Computed values

LDA run on trigonal InCdTlI₆ (P312, #149) (remark: doubtful: it relaxed to a cell whose proportions differ from the given one's by over 8%) finished: unit-cell volume (9 atoms) = 336.0 Å³
r2SCAN run on hexagonal ZnV₄C₂Sb (P6̄m2, #187) finished: unit-cell volume (Z = 1) = 102.2 Å³, volume per atom = 12.77 Å³
r2SCAN run on rock-salt InSb (Fm-3m) finished: unit-cell volume (Z = 4) = 225.7 Å³
r2SCAN run on cubic ZrSc₃N (Pm3̄m, #221) finished: unit-cell volume = 95.65 Å³, number of atoms in the cell = 5
r2SCAN run on cubic Re₂Hf (Fd3̄m, #227) finished: unit-cell volume = 410.6 Å³, number of atoms in the cell = 24
r2SCAN run on orthorhombic Cr₂CdSe₃S (Imm2, #44) finished: unit-cell volume = 608.7 Å³, number of atoms in the cell = 28
PET-OMAD-S (machine-learned potential) run on scheelite-type TcKO₄ (I4₁/a, #88) finished: unit-cell volume = 404.4 Å³, number of atoms in the cell = 24
r2SCAN run on tetragonal GeSi₄C₅ (I4̄m2, #119) finished: unit-cell volume = 213.2 Å³, number of formula units Z = 2
SevenNet-l3i5 (machine-learned potential) run on tetragonal Ga₂V₆C (I4/mmm, #139) (remark: doubtful: it relaxed to a cell whose proportions differ from the given one's by over 8%) finished: unit-cell volume = 234.5 Å³, number of formula units Z = 2
vdW-DF2 run on tetragonal InBa₃S₄Cl (I4/mcm, #140) finished: unit-cell volume (Z = 4) = 1101 Å³
LDA run on In3GaAl2P2As4 (P1) finished: unit-cell volume = 286.7 Å³, number of formula units Z = 1
PBEsol run on tetragonal FeNdLaO₄ (I4mm, #107) finished: unit-cell volume (Z = 2) = 188.9 Å³, volume per atom = 13.49 Å³
r2SCAN run on rhombohedral Sc₂GeS (R3̄m, #166) finished: unit-cell volume (hexagonal axes, 12 atoms) = 233.8 Å³
r²SCAN+rVV10 run on orthorhombic ZrSb₂ (Pnnm, #58) finished: unit-cell volume = 587.3 Å³, number of formula units Z = 8, volume per atom = 24.47 Å³
r2SCAN run on monoclinic Zn₃HgCdS₃Te₂ (Cm, #8) finished: unit-cell volume = 502.6 Å³, number of atoms in the cell = 20
MACE-MPA-0+D3(BJ) (machine-learned potential) run on hexagonal Y₂O₃ (P3̄m1, #164) finished: unit-cell volume = 67.90 Å³, number of atoms in the cell = 5
r²SCAN+U+rVV10 run on monoclinic WO₅P (P2₁, #4) finished: unit-cell volume = 378.8 Å³, number of formula units Z = 4
PBEsol run on orthorhombic Pb₃Pt₄Ti₄Si (Pmm2, #25) finished: unit-cell volume = 233.2 Å³, number of atoms in the cell = 12, volume per atom = 19.43 Å³
PBEsol run on rhombohedral BiInTe₂ (R3m, #160) finished: unit-cell volume (hexagonal axes, Z = 3) = 397.8 Å³
BLYP run on CuScNF (P3m1) finished: unit-cell volume (Z = 1) = 63.00 Å³, volume per atom = 15.75 Å³
PBEsol run on trigonal GaCu₄Pt (P3̄m1, #164) finished: unit-cell volume = 75.15 Å³, number of atoms in the cell = 6
PET-MAD-S 1.6 (machine-learned potential) run on orthorhombic GaLi₂ (Cmcm, #63) finished: unit-cell volume (Z = 4) = 184.0 Å³, volume per atom = 15.34 Å³
PBE+U run on monoclinic ZnEu₂O₃ (C2/c, #15) finished: unit-cell volume (48 atoms) = 751.7 Å³
r2SCAN run on YIr4Cd (F-43m) finished: unit-cell volume = 415.7 Å³, number of formula units Z = 4
WC run on fcc Ru finished: unit-cell volume (4 atoms) = 53.86 Å³
vdW-DF2 run on La2Ni2AsP (Amm2) finished: unit-cell volume = 260.4 Å³, number of formula units Z = 2, volume per atom = 21.70 Å³
r2SCAN run on tetragonal Ga₃Ir₂Rh (P4/mmm, #123) finished: unit-cell volume (6 atoms) = 82.44 Å³, volume per atom = 13.74 Å³
HSE06 run on ZrPd2 (I4/mmm) finished: unit-cell volume = 102.7 Å³, number of formula units Z = 2
HISS run on monoclinic MgCu₂SiS₃Te (Cm, #8) finished: unit-cell volume (Z = 2) = 332.0 Å³
r²SCAN+rVV10 run on Sb2Se2ICl (C2/m) finished: unit-cell volume = 735.3 Å³, number of atoms in the cell = 24, volume per atom = 30.64 Å³
r2SCAN run on rhombohedral IrFeMg₂O₆ (R3, #146) finished: unit-cell volume (hexagonal axes) = 306.9 Å³, number of formula units Z = 3
r²SCAN-L run on K3Nb2AsSe11 (Cc) finished: unit-cell volume = 1951 Å³, number of atoms in the cell = 68